DFT results

At the r²SCAN with HSE06 band edges level, Cu on Zn's site in CuZn2AlSe4 (I-42m) shows a transition level ε(0/−) measured from the VBM of 0.86 eV and a transition level ε(0/−) measured down from the CBM of 1.38 eV.
According to HSE06 hybrid DFT, antisite Ga on the Bi sublattice (GaBi) in monoclinic Ca2BiGaO6 (P2_1/c, monoclinic) has a transition level ε(2+/+) measured from the VBM of 1.22 eV, a transition level ε(2+/+) measured down from the CBM of 1.52 eV, a transition level ε(+/0) measured from the VBM of 1.39 eV, a transition level ε(+/0) measured down from the CBM of 1.35 eV, a transition level ε(0/2−) measured from the VBM of 1.76 eV and a transition level ε(0/2−) measured down from the CBM of 0.99 eV.
According to HSE06 hybrid DFT, interstitial Na (Na_i) in glassy ZrO2 (site-averaged) (remark: this method failed its lab check; a learned potential made the glass; the carrier often lies away from the defect) has a transition level ε(+/0) measured from the VBM of 4.58 eV and a transition level ε(+/0) measured down from the CBM of 0.63 eV.
At the HSE06 hybrid DFT level, Li at the Zn position (LiZn) in monoclinic sodium zinc phosphate (P2_1/c, monoclinic) (remark: further charges may be stable) shows a transition level ε(0/−) measured from the VBM of 0.83 eV and a transition level ε(0/−) measured down from the CBM of 5.04 eV.
According to DD-RSH-CAM, interstitial H (H_i) in trigonal lanthanum oxyselenide (P-3m1, trigonal) has a transition level ε(+/−) measured from the VBM of 2.20 eV and a transition level ε(+/−) measured down from the CBM of 1.73 eV.
At the HSE06 hybrid DFT level, Zr at the Nb position (ZrNb) in glassy Nb2O5 (site-averaged) (remark: this method failed its lab check; a learned potential made the glass) shows a transition level ε(0/−) measured from the VBM of 1.09 eV and a transition level ε(0/−) measured down from the CBM of 3.22 eV.
At the r²SCAN with HSE06 band edges level, Cd vacancy in Na6CdCl8 (Fm-3m) shows a transition level ε(−/2−) measured from the VBM of 2.85 eV and a transition level ε(−/2−) measured down from the CBM of 2.74 eV.
According to HSE06 hybrid DFT, antisite S on the F sublattice (SF) in tetragonal AcSF (P4/nmm, tetragonal) (remark: further charges may be stable) has a transition level ε(3+/+) measured from the VBM of 0.25 eV, a transition level ε(3+/+) measured down from the CBM of 2.67 eV, a transition level ε(+/−) measured from the VBM of 1.26 eV and a transition level ε(+/−) measured down from the CBM of 1.66 eV.
According to r²SCAN+rVV10 with HSE06 band edges, interstitial N (N_i) in α-germanium telluride has a transition level ε(0/−) measured from the VBM of 0.01 eV and a transition level ε(0/−) measured down from the CBM of 0.71 eV.
At the HSE06 hybrid DFT level, antisite N on the Ga sublattice (NGa) in monoclinic ordered In0.75Ga0.25N (Cm, monoclinic) shows a transition level ε(2+/+) measured from the VBM of 0.99 eV, a transition level ε(2+/+) measured down from the CBM of 0.03 eV, a transition level ε(+/0) measured from the VBM of 1.02 eV and a transition level ε(+/0) measured down from the CBM of 0.00 eV.
At the DD-RSH-CAM level, Al at the Mg position (AlMg) in trigonal BaMg2Sb2 (P-3m1, trigonal) shows a transition level ε(+/0) measured from the VBM of 1.44 eV and a transition level ε(+/0) measured down from the CBM of 0.02 eV.
According to HSE06 hybrid DFT, Sr on Au's site in BaLaAuTeSe2 (Cmcm) has a transition level ε(+/0) measured from the VBM of 1.73 eV and a transition level ε(+/0) measured down from the CBM of 0.04 eV.
At the HSE06 hybrid DFT level, the Si–F complex (Si_Ga–F_i) in monoclinic IGZO (P2/m, monoclinic) (alloy with ordered site occupancy) (remark: Si_Ga–F_i(+2) can rearrange into a lower defect; Si_Ga–F_i can rearrange into a lower defect; the host may rearrange around Si_Ga–F_i(+2)) shows a transition level ε(2+/+) measured from the VBM of 0.13 eV and a transition level ε(2+/+) measured down from the CBM of 2.85 eV.
At the HSE06 hybrid DFT level, interstitial C (C_i) in glassy Al2MgO4 (site-averaged) (remark: this method failed its lab check; a learned potential made the glass) shows a transition level ε(2+/−) measured from the VBM of 3.37 eV and a transition level ε(2+/−) measured down from the CBM of 1.81 eV.
According to r2SCAN meta-GGA, the Hf–vacancy complex (HfLa–VO) in hexagonal lanthanum oxide has a transition level ε(3+/2+) measured from the VBM of 3.24 eV and a transition level ε(2+/+) measured from the VBM of 3.62 eV.
According to r²SCAN with HSE06 band edges, a vacancy on the Sb sublattice (VSb) in cubic Ba4Sb6O19 (I23, cubic) has a transition level ε(−/3−) measured from the VBM of 1.68 eV, a transition level ε(−/3−) measured down from the CBM of 1.10 eV, a transition level ε(4−/5−) measured from the VBM of 2.63 eV and a transition level ε(4−/5−) measured down from the CBM of 0.15 eV.